Simulation summary

formula & space group & theory & remark & total spin moment [μB/formula unit] \\
\hline
Sr2CuO2Br2 & I4/mmm & DFT-LDA & - & 0.00 \\
YZrCu2 & Amm2 & DFT (PBEsol) & - & 0.00 \\
Co₂CuAl₄ & C2/m & HSEsol & another spin order may be lower & 2.86 \\
V3AlC2 & P63/mmc & r2SCAN meta-GGA & - & 0.00 \\
BaSrHfSnO₆ & F4̄3m & r2SCAN+rVV10 & - & 0.00 \\
Y2PbTe & I41/amd & r2SCAN+rVV10 & - & 0.00 \\
MnCo₅Ga₂ & I4/mmm & r2SCAN meta-GGA & - & 10.46 \\
Mn₃VF₈ & P2 & r2SCAN+U & - & 2.00 \\
Heusler Co2FeSn & Fm-3m & DFT (PBEsol) & - & 5.52 \\
LaGdN2 & R-3m & r2SCAN+rVV10 & the magnetic order is undecided & 7.0 \\
Li₂HfVO₄ & P4/mmm & DFT-LDA & another spin order may be lower & 1.76 \\
ZrSnO4 & Cmmm & r2SCAN+rVV10 & - & 0.00 \\
Ba₂SrVO₅ & I4/mcm & r2SCAN meta-GGA & - & 0.00 \\
Sr₂NiRuO₆ & Fm3̄m & r2SCAN+U & - & 4.0 \\
YInTiO5 & P-4m2 & r2SCAN meta-GGA & - & 0.00 \\
CaCuHgF7 & R-3 & r2SCAN meta-GGA & - & 0.00 \\
ZrNb₃O₆ & P6₃22 & r2SCAN meta-GGA & - & 0.00 \\
Li₂BeSiO₄ & I4̄ & r2SCAN meta-GGA & - & 0.00 \\
Nb₄HSe₈ & P6₃/mmc & r2SCAN+rVV10 & - & 0.00 \\
Cu₂CoFe₃(PO₄)₆ & P1 & r2SCAN+U & - & 7.01 \\
LiGaBr₄ & P2₁/c & r2SCAN+rVV10 & - & 0.00 \\
Pb₂BiVO₆ & P4/mmm & PBE+rVV10L+U & not the ground state & 1.03 \\
Bi₂IrO₇ & Pc & r2SCAN+rVV10 & - & 0.00 \\
Sr4ZrMn3O12 & Cmmm & PBE+U & another spin order may be lower & 3.52 \\
Ba2CdBr6 & P21/c & r2SCAN meta-GGA & - & 0.00 \\
V₅Ge₃ & I4/mcm & DFT (PBEsol) & - & 0.00 \\
Mg₂CdO₃ & P3̄m1 & r2SCAN meta-GGA & - & 0.00 \\
Ag₂RhSiSe₅ & P1̄ & r2SCAN+rVV10 & - & 0.00 \\
Na₂Nb₄O₁₁ & Cmm2 & DFT-LDA & - & 0.00 \\
ZnNiBr₄ & Cmcm & r2SCAN+rVV10 & - & 0.00 \\
ZrGe₇O₁₆ & C2 & HSE06 hybrid DFT & - & 0.00 \\
Mg9N2Te6 & P-4m2 & r2SCAN+rVV10 & - & 0.00 \\